Simulation summary

crystal & symmetry & theory & result \\
\hline
cerium gold chloride (CeAu2Cl6) & C2/c, No. 15 & r2SCAN+rVV10 & free-carrier plasma frequency 0.50 eV; Fermi velocity v_F (rms) 0.65 ×10⁵ m/s; ρ·λ 207 ×10⁻¹⁶ Ω m²; smallest principal plasma frequency 0.04 eV; maximum plasma frequency 0.87 eV; resistivity–mean free path product along the best axis 72.4 ×10⁻¹⁶ Ω m² \\
hafnium iridium germanide (Hf2IrGe2) & C2/m, No. 12 & DFT (r2SCAN) & free-carrier plasma frequency 3.29 eV; Fermi velocity v_F (rms) 4.14 ×10⁵ m/s; ρ·λ 20.4 ×10⁻¹⁶ Ω m²; smallest principal plasma frequency 2.43 eV; maximum plasma frequency 3.75 eV; resistivity–mean free path product along the best axis 15.0 ×10⁻¹⁶ Ω m² \\
Pd2RhSn & I-4m2 & DFT (r2SCAN) & free-carrier plasma frequency 5.04 eV; Fermi velocity v_F (rms) 6.35 ×10⁵ m/s; ρ·λ 13.0 ×10⁻¹⁶ Ω m²; smallest principal plasma frequency 5.00 eV; maximum plasma frequency 5.07 eV; resistivity–mean free path product along the best axis 12.8 ×10⁻¹⁶ Ω m² \\
Au2GeSb & R-3m, No. 166 & DFT (r2SCAN) & free-carrier plasma frequency 8.90 eV; Fermi velocity v_F (rms) 12.7 ×10⁵ m/s; ρ·λ 8.18 ×10⁻¹⁶ Ω m²; smallest principal plasma frequency 8.35 eV; maximum plasma frequency 9.17 eV; resistivity–mean free path product along the best axis 7.77 ×10⁻¹⁶ Ω m² \\
MgAg4 & Immm & DFT (r2SCAN) & free-carrier plasma frequency 8.08 eV; Fermi velocity v_F (rms) 12.9 ×10⁵ m/s; ρ·λ 10.0 ×10⁻¹⁶ Ω m²; smallest principal plasma frequency 7.97 eV; maximum plasma frequency 8.18 eV; resistivity–mean free path product along the best axis 9.73 ×10⁻¹⁶ Ω m² \\
intermetallic MgPdAuZn & Pmmm, No. 47 & DFT (r2SCAN) & free-carrier plasma frequency 7.84 eV; Fermi velocity v_F (rms) 10.7 ×10⁵ m/s; ρ·λ 8.84 ×10⁻¹⁶ Ω m²; smallest principal plasma frequency 7.38 eV; maximum plasma frequency 8.12 eV; resistivity–mean free path product along the best axis 8.02 ×10⁻¹⁶ Ω m² \\
intermetallic YNi2Ga3 & Cmcm, No. 63 & DFT (r2SCAN) & free-carrier plasma frequency 3.81 eV; Fermi velocity v_F (rms) 4.39 ×10⁵ m/s; ρ·λ 16.3 ×10⁻¹⁶ Ω m²; smallest principal plasma frequency 3.22 eV; maximum plasma frequency 4.17 eV; resistivity–mean free path product along the best axis 13.6 ×10⁻¹⁶ Ω m² \\
intermetallic Zr5Pd4Zn & P4/mmm, No. 123 & DFT (r2SCAN) & free-carrier plasma frequency 4.52 eV; Fermi velocity v_F (rms) 4.14 ×10⁵ m/s; ρ·λ 10.8 ×10⁻¹⁶ Ω m²; smallest principal plasma frequency 3.45 eV; maximum plasma frequency 4.98 eV; resistivity–mean free path product along the best axis 9.23 ×10⁻¹⁶ Ω m² \\
NiThPH & P4/nmm, No. 129 & DFT (r2SCAN) & free-carrier plasma frequency 1.14 eV; Fermi velocity v_F (rms) 2.76 ×10⁵ m/s; ρ·λ 121 ×10⁻¹⁶ Ω m²; smallest principal plasma frequency 1.09 eV; maximum plasma frequency 1.16 eV; resistivity–mean free path product along the best axis 112 ×10⁻¹⁶ Ω m² \\
Y2MgGeC & P4/mmm & DFT (r2SCAN) & free-carrier plasma frequency 1.81 eV; Fermi velocity v_F (rms) 5.60 ×10⁵ m/s; ρ·λ 86.2 ×10⁻¹⁶ Ω m²; smallest principal plasma frequency 1.73 eV; maximum plasma frequency 1.97 eV; resistivity–mean free path product along the best axis 71.6 ×10⁻¹⁶ Ω m² \\
intermetallic NiCu8Au2 & C2/m, No. 12 & DFT (r2SCAN) & free-carrier plasma frequency 6.73 eV; Fermi velocity v_F (rms) 7.96 ×10⁵ m/s; ρ·λ 8.93 ×10⁻¹⁶ Ω m²; smallest principal plasma frequency 6.69 eV; maximum plasma frequency 6.80 eV; resistivity–mean free path product along the best axis 8.79 ×10⁻¹⁶ Ω m² \\
intermetallic Zr4NiCu & I422, No. 97 & DFT (r2SCAN) & free-carrier plasma frequency 3.26 eV; Fermi velocity v_F (rms) 2.86 ×10⁵ m/s; ρ·λ 14.1 ×10⁻¹⁶ Ω m²; smallest principal plasma frequency 3.04 eV; maximum plasma frequency 3.66 eV; resistivity–mean free path product along the best axis 11.1 ×10⁻¹⁶ Ω m² \\
cubic perovskite EuLiH3 & - & DFT (r2SCAN) & free-carrier plasma frequency 1.07 eV; Fermi velocity v_F (rms) 3.29 ×10⁵ m/s; ρ·λ 149 ×10⁻¹⁶ Ω m²; spin polarisation of the current 100 % \\
intermetallic Ca5MnPb3 & P63/mcm, No. 193 & DFT (r2SCAN) & free-carrier plasma frequency 1.95 eV; Fermi velocity v_F (rms) 3.61 ×10⁵ m/s; ρ·λ 52.5 ×10⁻¹⁶ Ω m²; smallest principal plasma frequency 1.67 eV; maximum plasma frequency 2.41 eV; resistivity–mean free path product along the best axis 35.6 ×10⁻¹⁶ Ω m² \\
intermetallic MnRh4Ga3 & R-3m, No. 166 & DFT (r2SCAN) & free-carrier plasma frequency 4.21 eV; Fermi velocity v_F (rms) 7.44 ×10⁵ m/s; ρ·λ 21.8 ×10⁻¹⁶ Ω m²; smallest principal plasma frequency 3.85 eV; maximum plasma frequency 4.38 eV; resistivity–mean free path product along the best axis 20.5 ×10⁻¹⁶ Ω m² \\
intermetallic La6CoRhIn2 & P-1, No. 2 & DFT (r2SCAN) & free-carrier plasma frequency 2.59 eV; Fermi velocity v_F (rms) 3.05 ×10⁵ m/s; ρ·λ 24.1 ×10⁻¹⁶ Ω m²; smallest principal plasma frequency 2.47 eV; maximum plasma frequency 2.77 eV; resistivity–mean free path product along the best axis 21.0 ×10⁻¹⁶ Ω m² \\